Calculated properties

Calculations on zinc-blende AlP (space group F-43m) with GFN1-xTB (tight binding) yield a unit cell volume of 172.0 Å³ and a number of formula units Z of 4.

With r²SCAN+rVV10, we obtain for cubic LiRuZnSb (space group F-43m) a unit-cell volume of 244.0 Å³, a number of formula units Z of 4 and a volume per atom of 15.25 Å³.

Calculations on monoclinic SnSiO<sub>4</sub> (space group P2<sub>1</sub>) with SevenNet-0 (machine-learned potential) yield a volume of the conventional unit cell of 439.6 Å³ and a number of formula units Z of 4.

Calculations on rhombohedral Pt<sub>3</sub>Se<sub>8</sub> (space group R-3) with DFT-r2SCAN yield a conventional cell volume (hexagonal axes, Z = 3) of 694.2 Å³ and a volume per atom of 21.04 Å³.

With DFT-PBE, we obtain for WZ InP a cell volume V of 105.8 Å³ and a number of atoms in the cell of 4.

With DFT-PBEsol, we obtain for orthorhombic SrAu<sub>2</sub>GeS<sub>2</sub>Se<sub>2</sub> (space group P2<sub>1</sub>2<sub>1</sub>2) a cell volume V of 396.2 Å³, a number of atoms in the cell of 16 and a volume per atom of 24.76 Å³.

Calculations on rhombohedral Y<sub>5</sub>Zr<sub>3</sub>N<sub>8</sub> (space group R-3m) with DFT-r2SCAN yield a volume of the unit cell (hexagonal axes, 48 atoms) of 647.0 Å³ and a volume per atom of 13.48 Å³.

With r²SCAN+rVV10, we obtain for orthorhombic NbRhGe (space group Pnma) a volume of the conventional unit cell of 183.1 Å³ and a number of atoms in the cell of 12.